First-principles data

| Formula | Symmetry | Theory | Result |
|---|---|---|---|
| monoclinic Ge9La15Pt7 | P2_1/m, monoclinic | r2SCAN | conventional cell volume 1645 Å³; number of atoms in the cell 62 |
| trigonal Hg2Nb3O10Tl | P3m1, trigonal | r2SCAN | cell volume 885.8 Å³; number of atoms in the cell 64 |
| orthorhombic Fe2O6PbTe | Cmc2_1, orthorhombic | r2SCAN+U | unit-cell volume (40 atoms) 534.0 Å³; volume per atom 13.35 Å³ |
| monoclinic Ag2CdGa2S5 | P2_1, monoclinic | r2SCAN | unit cell volume (Z = 2) 447.2 Å³ |
| rhombohedral CrN5Nb3V | R3m, rhombohedral | HISS | cell volume (hexagonal axes) 302.4 Å³; number of formula units Z 3; volume per atom 10.08 Å³ |
| trigonal Mg4STe3 | P3m1, trigonal | r2SCAN | unit cell volume 245.6 Å³; number of atoms in the cell 8 |
| tetragonal Mg8Sb | I4/mmm, tetragonal | r2SCAN | unit cell volume (18 atoms) 409.3 Å³ |
| orthorhombic Ge8TaV3 | Immm, orthorhombic | PBEsol | unit cell volume (Z = 2) 354.8 Å³ |